DFT results

crystal; space group; system; method; remark; result
ilmenite-type CuVO3; R-3; O vacancy, in the growth that favours it most; r2SCAN with HSE06 band edges; further charges may be stable; "formation energy E_f of the defect with charge +2 for a Fermi level at the top of the valence band 0.16 eV; formation energy E_f of the defect with charge +1 for a Fermi level at the top of the valence band 1.04 eV"
FeOsO4; Cmmm, #65; -; DFT (r2SCAN); -; total magnetic moment per atom 0.40 μB per atom
Hf2Zr3N4; P-3m1, #164; -; DFT (r2SCAN); -; worst-axis ρ0λ 16.3 ×10⁻¹⁶ Ω m²
HgCdS2; Pnma, #62; -; r2SCAN+rVV10; -; electron effective mass m* 0.10 m_0
Zn4TeSe3; P-43m; Te on Zn's site; DD-RSH-CAM; -; "E_ZPL (electron capture, initial charge +1) 1.68 eV; relaxation energy E_rel (electron capture, initial charge +1) 0.50 eV; ⟨ħω⟩ (e⁻ capture, initial q = +1) 19 meV; lower bound on the Huang–Rhys factor S for electron capture in charge state +1 26.0; classical energy barrier to non-radiative electron capture by the defect in charge state +1 0.69 eV; luminescence band maximum for radiative capture of an electron by the defect with charge +1 1.18 eV"
CdBr2; R-3m, #166; two-dimensional (2D) nanosheet, layer count 3; rVV10; -; cleavage energy Ecl 0.27 J/m2
VMo; Pm-3m, #221; -; DFT (LDA); -; "elastic modulus C44 56.86 GPa; ν_VRH 0.356; vL (polycrystal) 6.415 km/s; polycrystalline shear wave velocity 3.030 km/s; Debye temperature from elastic constants 424.1 K"
HgZn3Se4; Pmn2_1, #31; p-type carriers; r2SCAN with spin–orbit coupling; -; "Seebeck coefficient α for a doping density of 1e+18/cm³ at 600 K 586 uV/K; Seebeck coefficient α for a doping density of 1e+19/cm³ at 600 K 390 uV/K; Seebeck coefficient α for a doping density of 1e+20/cm³ at 600 K 211 uV/K; Seebeck coefficient α for a doping density of 1e+21/cm³ at 600 K 82 uV/K"
La2Pd3AuAs4; P-4m2, #115; neutral point defect v_La, 30-atom host supercell, chemical potentials taken from the elemental phases; optPBE-vdW; doubtful: it includes the strain energy of another functional's geometry; E_f 4.14 eV
B6O (0001) with a WS2 (0001) overlayer; -; -; r2SCAN+rVV10; -; "ideal work of separation 0.404 J/m2; shortest nearest-neighbour distance across the interface 2.43 Å; potential step due to the interface dipole -0.0460 eV"
Nb2Co3B2; C2/m, #12; -; DFT (r2SCAN); -; "logarithmic derivative of the magnetic moment with respect to volume 2.61; bulk modulus 246 GPa"
Y3Sc2Mg; P4/mmm, #123; -; DFT (r2SCAN); -; "main component Vzz of the EFG tensor at Sc 1.71 ×10²¹ V/m²; asymmetry parameter η of the Sc EFG tensor 0.00; size of the Sc NMR quadrupolar coupling CQ 9.10 MHz; highest Sc NQR frequency 1.95 MHz; main component Vzz of the EFG tensor at Mg -0.49 ×10²¹ V/m²; asymmetry parameter η of the Mg EFG tensor 0.00"